Computed values

LiV3O4 (I4/mmm, No. 139) was studied in r2SCAN+U, where its D_calc equals 4.98 g/cc, its decomposition energy (negative if stable) equals 25 meV atom⁻¹ and its DOS(E_F) equals 0.44 per eV per atom.